{"formula": "GaRhV", "sg": "#189", "xc": "DFT (r2SCAN)", "total spin moment per formula unit [μB]": 0.00}
{"formula": "CrUO9Se", "sg": "#2", "xc": "r²SCAN+rVV10", "magnetic moment [μB per formula unit]": 0.00}
{"formula": "Bi3AsTe6", "sg": "R3m", "xc": "rev-vdW-DF2", "magnetic moment [μB per formula unit]": 0.00}
{"formula": "Zr5B4Cl", "sg": "#164", "xc": "DFT-PBE", "magnetic moment per formula unit [μB]": 0.00}
{"formula": "MnFeB8", "sg": "P2/m", "xc": "DFT-PBE", "total spin moment [μB per formula unit]": 0.47}
{"formula": "GaIr3Pu2", "sg": "#166", "xc": "DFT (r2SCAN)", "remark": "the magnetic order is undecided", "total magnetic moment [μB/formula unit]": 9.90}
{"formula": "Sr2ZnP2", "sg": "Ibam", "xc": "DFT (r2SCAN)", "total spin moment per formula unit [μB]": 0.00}
{"formula": "vacancy-ordered double perovskite potassium hexachlorotitanate(IV)", "xc": "r²SCAN+rVV10", "total spin moment per formula unit [μB]": 0.00}
{"formula": "V2Cu2CaO8", "sg": "#14", "xc": "r²SCAN+U", "magnetic moment [μB/formula unit]": 0.00}
{"formula": "NbVSe4", "sg": "#65", "xc": "DFT (LDA)", "magnetic moment [μB/formula unit]": 0.00}
{"formula": "CuPrBaTe3", "sg": "#63", "xc": "DFT-PBE", "remark": "4f moments left out", "total magnetic moment [μB/formula unit]": 0.00}
{"formula": "sulvanite-type copper tantalum telluride", "xc": "DFT (r2SCAN)", "magnetic moment [μB/formula unit]": 0.00}
{"formula": "Ni2Mn", "sg": "#141", "xc": "DFT (r2SCAN)", "remark": "the magnetic order is undecided", "net magnetic moment per formula unit [μB]": 4.88}
{"formula": "disodium dichromate (Na2Cr2O7)", "sg": "#12", "xc": "DFT (r2SCAN)", "net moment [μB per formula unit]": 0.00}
{"formula": "ZrCoP", "sg": "Pnma", "xc": "DFT (r2SCAN)", "net moment [μB/formula unit]": 0.00}
{"formula": "UK2GeS4", "sg": "#10", "xc": "r²SCAN+rVV10", "net moment [μB/formula unit]": 0.00}